Simulation summary

compound & symmetry & case & method & remark & result \\
\hline
Al4GaAgS8 & P-42m, tetragonal & holes in the valence band & HSE06 + SOC & - & S (300 K, doping 1e+18 cm⁻³) 650 μV K⁻¹; S (300 K, doping 1e+19 cm⁻³) 452 μV K⁻¹; S (300 K, doping 1e+20 cm⁻³) 254 μV K⁻¹; S (300 K, doping 1e+21 cm⁻³) 71 μV K⁻¹ \\
film of cubic lithium fluoride (100) on orthorhombic PdP2O6(210) & - & - & r2SCAN+rVV10 & - & interfacial work of separation 0.252 J/m^2; shortest nearest-neighbor distance across the interface 2.03 Å; interfacial dipole energy -0.180 eV \\
InSbS & C2/m, monoclinic & - & r2SCAN+rVV10 & - & shear elastic modulus 11 GPa; elastic modulus 28 GPa \\
KLu2FeO6 & R-3 & - & PBEsol & - & enthalpy of formation -2.3 eV/atom \\
ordered CdSe0.2S0.8 & R3m, rhombohedral & S self-interstitial, optimal growth conditions for forming the defect & r2SCAN+rVV10 with HSE06 band edges & - & formation energy in the +2 charge state with the Fermi level at the valence band maximum 1.35 eV; formation energy in the +1 charge state with the Fermi level at the valence band maximum 1.28 eV; formation energy in the 0 charge state with the Fermi level at the valence band maximum 1.58 eV \\
Sn2MgY2 & P4/mbm, tetragonal & - & r2SCAN & - & DOS at EF 0.30 per eV per atom \\
GaSi2AsTe6 & R3, rhombohedral & temperature: 600, bands: hse06, carriers: holes, doping: 19 & strained cells' levels (r2SCAN, without spin-orbit coupling) & - & DP constant for holes 1.6 eV \\
KGaCl4 & Pnna & at 300 K & r2SCAN+rVV10 & - & frequency at 50% cumulative lattice thermal conductivity 28 cm-1; frequency at 90% cumulative lattice thermal conductivity 105 cm-1 \\
ordered Sr0.25Ca0.75Cu & P3m1, trigonal & - & PET-OMAD-S (machine-learned potential) & - & bulk elastic modulus 29 GPa \\
Tb2O7Se2 & P42/ncm, tetragonal & - & HSE06 & 4f levels left out & calculated band gap 4.6 eV \\
CoEr2BaO5 & Immm, orthorhombic & - & r2SCAN+U & - & shear elastic modulus 74.6 GPa; elastic modulus 192 GPa; Poisson's ratio 0.29; ρ 8.35 g/cm^3; bulk modulus B 149 GPa; universal elastic anisotropy index 0.77 \\
SnPd3Ba2Sb4 & P-4m2, tetragonal & - & r2SCAN+rVV10 & - & electric field gradient Vzz at Ba -2.50 ×10²¹ V/m²; asymmetry parameter of the electric field gradient at Ba 0.44; size of the Ba NMR quadrupolar coupling CQ 14.2 MHz; position of the highest-frequency peak in the barium NQR spectrum 7.34 MHz; electric field gradient Vzz at Sn -14.9 ×10²¹ V/m²; asymmetry parameter of the electric field gradient at Sn 0.00 \\